cuprous aluminum tetrabromide in P4̄2c, vacant bromine site (Va_Br), in equilibrium with the phases into which the crystal would decompose by r2SCAN+rVV10 with HSE06 band edges (remark: further charges may be stable) → formation energy with Fermi level in mid gap 2.36 eV
ordered Mg₀.₅Zn₀.₅Se in Pmn2₁, hydrogen interstitial defect (Hᵢ) by DD-RSH-CAM → transition level above valence band (+1/-1) 2.16 eV, transition level below conduction band (+1/-1) 1.66 eV
TaRu (101) (P4/mmm)/Al (111) (Fm3̄m) by r2SCAN+rVV10 → work of separation 3.67 J/m², shortest distance across 2.43 Å, contact potential 0.557 eV
CuPt₃Ba₈ in R3̄m by r2SCAN+rVV10 → interband ε2 (0.5 eV) 30, interband ε2 (0.75 eV) 22, interband ε2 (1 eV) 20, interband ε2 (1.25 eV) 16, interband ε2 (1.5 eV) 14, interband ε2 (2 eV) 7.3
GaInAg₂S₄ in I4̄ by r2SCAN shifted to the HSE06 gap → refractive index at long wavelengths 2.44, electronic permittivity 5.98, refractive index at 589 nm 2.73, birefringence at long wavelengths 0.036, birefringence at 589 nm 0.118, onset of direct absorption at 1 per μm 1.95 eV
Ni₄CoW in C2/m by r2SCAN meta-GGA → bulk modulus 247 GPa
PtLi₈O₆ in R3̄ by HSE06 hybrid DFT → calculated band gap 4.02 eV
Ni₄Nb₃As₄ in Pm by r2SCAN meta-GGA → resistivity times mean free path along worst axis 29.0 ×10⁻¹⁶ Ω m²
BC8 elemental silicon, +3.6% uniaxial strain along [001], other dimensions held by DFT (PBEsol) → energy relative to the unstrained cell 12.68 meV/atom, uniaxial stress, positive in tension 6.136 GPa
Pd₁₂La₄P in I4mm by r2SCAN meta-GGA → interband ε2 (0.5 eV) 49, interband ε2 (0.75 eV) 17, interband ε2 (1 eV) 17, interband ε2 (1.25 eV) 22, interband ε2 (1.5 eV) 19, interband ε2 (2 eV) 15
InPt₂Ba in P6₃/mmc by r2SCAN meta-GGA → plasma frequency 4.53 eV, rms Fermi velocity 7.48 ×10⁵ m/s, resistivity times mean free path 18.7 ×10⁻¹⁶ Ω m², lowest plasma frequency 2.05 eV, highest plasma frequency 5.36 eV, resistivity times mean free path along best axis 13.7 ×10⁻¹⁶ Ω m²
CuRb₂As in Cmcm by r2SCAN+rVV10 → nearest neighbours (Cu–As) 2.32 Å, nearest neighbours (Rb–Rb) 3.51 Å
Ca2Ru2B2C in C2/m by r2SCAN meta-GGA (remark: metallic, and in good metals electrons carry most of the heat) → bulk over shear modulus 1.85, longitudinal sound speed 5.60 km/s, transverse sound speed 3.14 km/s, mean sound speed 3.49 km/s, Debye temperature 415 K, minimum lattice thermal conductivity 1.1 W/(m K)
Ni₄PdCo₂Ru in P4̄m2 by SevenNet-l3i5 (machine-learned potential) (remark: without LO-TO splitting) → top optical phonon 276 cm⁻¹
GaPtSi in P4/nmm by r2SCAN meta-GGA → field gradient Vzz (Ga) -0.56 ×10²¹ V/m², field gradient's asymmetry (Ga) 0.00, quadrupole coupling size (Ga) 2.31 MHz, highest NQR line (Ga) 1.16 MHz, field gradient's asymmetry (Si) 0.00
zinc-blende InP in F-43m, Cd on In's site next to a vacancy of In by r2SCAN meta-GGA (remark: Cd_In–v_In can rearrange into a lower defect; at or just beyond a band edge in HSE06) → transition level above valence band (-3/-4) 1.19 eV